First-principles data

Within r²SCAN, the AuCuF5(011) surface (No. 2) (F termination above F and CuAuF) is found to have an outward displacement of the outermost F atoms relative to the slab centre of -0.03 angstrom.